Crystal & Space group & System & Method & Remark & Static dielectric constant κ & measured \\
\hline
BO₃Sb & P2₁/c & - & r2SCAN & - & 41.7 & - \\
Cl₂IK₃ & P6̄m2 & P = 4 GPa & LDA & - & 4.5 & - \\
CaF₈HfLi₂ & I4̄ & - & r2SCAN & - & 7.6 & - \\
BiPO4 & P21/m & - & r2SCAN & - & 22.5 & - \\
Ba₂ClF₂I & P4mm & uniaxial [110] strain of -0.5% & PBEsol & - & 9.0 & - \\
SeTeW & P6̄m2 & (0001) biaxial strain, ε = +1.5% & PBE+D3(BJ) & doubtful & 16.1 & - \\
NaClO3 & P213 & - & r2SCAN & - & 5.1 & static permittivity 5.85 (cubic, unclamped) \\
GeHfO₄ & Cmmm & (010) biaxial strain, ε = -2.4% & PBEsol & - & 21.2 & - \\
N₂OTi₂ & Cmc2₁ & - & PBE & - & 12.0 & - \\
F₆LuNa₃ & R3 & - & r2SCAN & - & 5.2 & - \\
CLu₂O₅ & Cmcm & - & r2SCAN & - & 12.5 & - \\
O₄SiZr & Cmmm & - & PBE & - & 33.5 & O4SiZr (zircon, I41/amd): static permittivity 12.5 \\